DFT results

Formula	Symmetry	System	Method	Result
ordered In$_{0.5}$Al$_{0.5}$S	P2$_{1}$/c, no. 14	start: r²SCAN	GW (G0W0 from r2SCAN)	calculated electronic band gap 2.57 eV
O$_{3}$SbTl	P-31c, no. 163	-	r²SCAN	net magnetic moment μ 0.00 μB/atom